orthorhombic ZnSnN2 (Pna21) was studied in DFT (r2SCAN), where its shear modulus G equals 70.3 GPa, its tensile modulus equals 183 GPa, its transverse contraction ratio equals 0.30, its mass per unit volume equals 6.54 g cm⁻³, its K equals 151 GPa and its elastic anisotropy index Aᵁ equals 0.13.
Within r²SCAN with HSE06 band edges, Ti on In's site in In2TiO5 (Pnma) (site 4c at 0.17 0.25 0.74) (remark: further charges may be stable) is found to have a number of unpaired electrons in the +1 charge state of 0.00 and a number of unpaired electrons in the 0 charge state of 1.